- zincite (ZnO), (0001) plane strained biaxially by +3.6%, remaining dimensions unchanged: PET-MAD-S 1.6 (machine-learned potential) energy relative to the unstrained cell 30.08 meV/atom, mean in-plane stress, positive in tension 10.57 GPa
- Sr3Ru2O7 [I4/mmm], +2% uniaxial strain along [100]: DFT-PBE (remark: doubtful) energy relative to the unstrained cell 3.863 meV/atom
- hexagonal NbLiO2 [P63/mmc], biaxial ε_∥ = -0.75%, (0001) plane: DFT (LDA) energy relative to the unstrained cell 1.998 meV/atom, mean in-plane stress, positive in tension -4.451 GPa
- sphalerite ZnSe, biaxial ε_∥ = -2.4%, (001) plane: Stillinger-Weber (force field) energy relative to the unstrained cell 7.649 meV/atom, mean in-plane stress, positive in tension -2.336 GPa
- rock-salt LaSb [Fm-3m], -2% biaxial strain in the (001) plane: PET-OMat-S (machine-learned potential) energy relative to the unstrained cell 12.39 meV/atom, mean in-plane stress, positive in tension -3.006 GPa